1. Cu2Ge (Fm-3m): WC unit cell volume (Z = 4) 178.3 Å³, volume per atom 14.86 Å³
2. C15H13NO7S (P-1): r²SCAN+rVV10 unit cell volume (74 atoms) 718.5 Å³
3. lead hafnium oxide (PbHfO3) (R3m): MACE-MPA-0 (machine-learned potential) unit cell volume (hexagonal axes, 15 atoms) 220.0 Å³
4. Bi3GeSbSe7 (P3m1): rev-vdW-DF2 unit cell volume 329.3 Å³, number of atoms in the cell 12
5. C15 ZrCr2 (Fd-3m): DFT (PBEsol) unit cell volume (24 atoms) 349.9 Å³
6. Fr2AgBiBr6 (Fm-3m): r²SCAN+D3(BJ)-ATM unit cell volume (40 atoms) 1449 Å³
7. RhSiV6 (Pm-3): r²SCAN+rVV10 unit cell volume 103.9 Å³, number of atoms in the cell 8, volume per atom 12.99 Å³
8. B3O8SiY (P212121): DFT-LDA unit cell volume 478.4 Å³, number of formula units Z 4